DFT results

We ran HSE06 with spin–orbit coupling on an In<sub>0.75</sub>Al<sub>0.25</sub>As/InAs<sub>0.375</sub>P<sub>0.625</sub> heterostructure, strained to InAs<sub>0.375</sub>P<sub>0.625</sub> (001) and found that its electron barrier from In<sub>0.75</sub>Al<sub>0.25</sub>As into InAs<sub>0.375</sub>P<sub>0.625</sub> is -0.046 eV, its hole barrier from In<sub>0.75</sub>Al<sub>0.25</sub>As into InAs<sub>0.375</sub>P<sub>0.625</sub> is 0.128 eV, its theoretical band gap of In<sub>0.75</sub>Al<sub>0.25</sub>As is 0.858 eV and its theoretical band gap of InAs<sub>0.375</sub>P<sub>0.625</sub> is 0.940 eV.
We ran HSE06 with spin–orbit coupling on a Si<sub>0.40625</sub>Ge<sub>0.59375</sub>/Si<sub>0.28125</sub>Ge<sub>0.71875</sub> heterostructure, strained to Si<sub>0.25</sub>Ge<sub>0.75</sub> (001) and found that its electron barrier from Si<sub>0.40625</sub>Ge<sub>0.59375</sub> into Si<sub>0.28125</sub>Ge<sub>0.71875</sub> is 0.136 eV, its hole barrier from Si<sub>0.40625</sub>Ge<sub>0.59375</sub> into Si<sub>0.28125</sub>Ge<sub>0.71875</sub> is -0.078 eV, its theoretical band gap of Si<sub>0.40625</sub>Ge<sub>0.59375</sub> is 0.860 eV and its theoretical band gap of Si<sub>0.28125</sub>Ge<sub>0.71875</sub> is 0.917 eV.
We ran HSE06 with spin–orbit coupling on In0.6875Al0.3125As0.375Sb0.625/In0.9375Ga0.0625As0.5Sb0.5 on InAs(001) and found that its electron barrier from In<sub>0.6875</sub>Al<sub>0.3125</sub>As<sub>0.375</sub>Sb<sub>0.625</sub> into In<sub>0.9375</sub>Ga<sub>0.0625</sub>As<sub>0.5</sub>Sb<sub>0.5</sub> is -0.454 eV, its hole barrier from In<sub>0.6875</sub>Al<sub>0.3125</sub>As<sub>0.375</sub>Sb<sub>0.625</sub> into In<sub>0.9375</sub>Ga<sub>0.0625</sub>As<sub>0.5</sub>Sb<sub>0.5</sub> is -0.065 eV, its theoretical band gap of In<sub>0.6875</sub>Al<sub>0.3125</sub>As<sub>0.375</sub>Sb<sub>0.625</sub> is 0.602 eV and its theoretical band gap of In<sub>0.9375</sub>Ga<sub>0.0625</sub>As<sub>0.5</sub>Sb<sub>0.5</sub> is 0.083 eV.
When a GaP/AlP heterostructure, strained to Al<sub>0.0625</sub>Ga<sub>0.9375</sub>P (001) is calculated with HSE06 with spin–orbit coupling, the electron barrier from GaP into AlP is -0.605 eV, the hole barrier from GaP into AlP is 0.600 eV, the theoretical band gap of GaP is 2.213 eV and the theoretical band gap of AlP is 2.208 eV. As measured, the interface of AlP with GaP (zincblende) has a valence band offset of 0.55 eV (GaP's edge is the higher).